compound	space group	case	theory	result
Zn$_2$GeSiAs$_4$	I-4, tetragonal	-	HSE06	lattice thermal conductivity in its best direction at 300 K by the Boltzmann equation in HSE06 19.33 W/(m K); rise in the lattice thermal conductivity in HSE06 at 300 K with one isotope of each element 3.34 %
MgSi$_{10}$C$_{10}$	P3m1, trigonal	temperature: 300	HSE06	lattice thermal conductivity in its best direction at 300 K by the Boltzmann equation in HSE06 148.96 W/(m K); mean lattice thermal conductivity with one isotope of each element at 300 K by the Boltzmann equation in HSE06 136.23 W/(m K); share of the heat-carrying phonons' scattering that is by four-phonon collisions at 300 K by the Boltzmann equation in HSE06 4.1 %; free path beyond which half of the heat is carried at 300 K by the Boltzmann equation in HSE06 99.2 nm; lattice thermal conductivity along a at 300 K by the Boltzmann equation in HSE06 148.96 W/(m K); lattice thermal conductivity along b at 300 K by the Boltzmann equation in HSE06 148.96 W/(m K)
InYBa$_2$Se$_5$	Cmc2$_1$, orthorhombic	temperature: 300	HSE06	lattice thermal conductivity in its best direction at 300 K by the Boltzmann equation in HSE06 2.39 W/(m K); mean lattice thermal conductivity with one isotope of each element at 300 K by the Boltzmann equation in HSE06 1.39 W/(m K); share of the heat-carrying phonons' scattering that is by four-phonon collisions at 300 K by the Boltzmann equation in HSE06 8.5 %; free path beyond which half of the heat is carried at 300 K by the Boltzmann equation in HSE06 17.7 nm; lattice thermal conductivity along a at 300 K by the Boltzmann equation in HSE06 2.39 W/(m K); lattice thermal conductivity along b at 300 K by the Boltzmann equation in HSE06 0.74 W/(m K)
pyrochlore lanthanum stannate	-	-	HSE06	lattice thermal conductivity in its best direction at 300 K by the Boltzmann equation in HSE06 6.54 W/(m K)